HSE06 + spin-orbit coupling gives the InGaAs (18.75% In)/InAlAs (31.25% In) heterojunction, pseudomorphic on AlAs(110) a ΔE$_c$ (In$_{0.3125}$Al$_{0.6875}$As relative to In$_{0.1875}$Ga$_{0.8125}$As) of 0.256 eV, a ΔE$_v$ (In$_{0.1875}$Ga$_{0.8125}$As relative to In$_{0.3125}$Al$_{0.6875}$As) of 0.297 eV, a calculated bandgap of In$_{0.1875}$Ga$_{0.8125}$As of 1.048 eV and a calculated bandgap of In$_{0.3125}$Al$_{0.6875}$As of 1.601 eV.

r2SCAN predicts that YMn6Sn4Ge2 (P6/mmm) has a N(E$_F$) of 0.52 per eV per atom.

r2SCAN predicts that YAs on InAlAs2(110) has an interface energy E$_{int}$ of 0.608 J m-2.

r2SCAN predicts that Au7Al (Fm-3m) has a Fermi-level DOS projected onto Au 5d orbitals (per eV per Au atom) of 0.096 and a Fermi-level DOS projected onto Al 3p orbitals (per eV per Al atom) of 0.48.